{"formula": "NpCuSbO", "sg": "P4/nmm, #129", "xc": "HSE06 hybrid DFT", "mean density of states in a window of roughly ±0.2 eV centred on E_F [states/eV per atom]": 0.606, "spin polarization around the Fermi energy [%]": 69.06, "largest single-site spin moment (m_max) [Bohr magnetons]": 3.033}
{"formula": "Ba2Ni2Sn", "sg": "C2/c", "xc": "DFT (PBEsol)", "mean density of states in a window of roughly ±0.2 eV centred on E_F [states/eV per atom]": 0.767, "arithmetic mean of the Voigt and Reuss shear moduli [GPa]": 20.19, "Hill-averaged Young's modulus [GPa]": 53.45, "Poisson's ratio ν_H in the Hill approximation": 0.324, "longitudinal sound velocity v_l (polycrystalline) [km/s]": 3.332, "v_t (polycrystal) [km/s]": 1.701}
{"formula": "Pd2Al", "sg": "P63/mmc, #194", "xc": "DFT (PBEsol)", "mean density of states in a window of roughly ±0.2 eV centred on E_F [states/eV per atom]": 0.279, "arithmetic mean of the Voigt and Reuss shear moduli [GPa]": 48.70, "Hill-averaged Young's modulus [GPa]": 134.1, "elastic constant C11 [GPa]": 267.2, "elastic constant C12 [GPa]": 193.7, "elastic constant C13 [GPa]": 104.4}
{"formula": "CaAu3B", "sg": "P-6m2, #187", "xc": "OFR2", "mean density of states in a window of roughly ±0.2 eV centred on E_F [states/eV per atom]": 0.367}
{"formula": "AlCoF6", "sg": "R-3, #148", "xc": "DFT (PBEsol)", "mean density of states in a window of roughly ±0.2 eV centred on E_F [states/eV per atom]": 0.775, "spin polarization around the Fermi energy [%]": -100, "arithmetic mean of the Voigt and Reuss shear moduli [GPa]": 45.48, "Hill-averaged Young's modulus [GPa]": 93.51, "elastic constant C11 [GPa]": 81.74, "elastic constant C12 [GPa]": -26.83}
{"formula": "SnC5Si2", "sg": "Amm2, #38", "xc": "DFT-LDA", "mean density of states in a window of roughly ±0.2 eV centred on E_F [states/eV per atom]": 0.201}
{"formula": "HfCoSi", "sg": "I4/mmm, #139", "xc": "HISS", "mean density of states in a window of roughly ±0.2 eV centred on E_F [states/eV per atom]": 0.403}
{"formula": "AgCu6(1 0 0)", "sg": "Immm, #71", "case": "6.6 Å thick", "xc": "DFT (PBEsol)", "remark": "doubtful", "mean density of states in a window of roughly ±0.2 eV centred on E_F [states/eV per atom]": 0.289}